ThAu2 (P6/mmm) | r²SCAN+rVV10 | unit cell volume 67.02 Å³ | number of formula units Z 1 | volume per atom 22.34 Å³
alpha-germanium monosulfide | vdW-DF3-opt2 | volume of the unit cell (8 atoms) 165.7 Å³
In3AlP3Bi (Cm, no. 8) | GAM | cell volume 450.2 Å³ | number of formula units Z 2 | volume per atom 28.14 Å³
Cu2CdSnTe2Se2 (Fmm2, no. 42) | r²SCAN+rVV10 | unit cell volume 860.5 Å³ | number of atoms in the cell 32 | volume per atom 26.89 Å³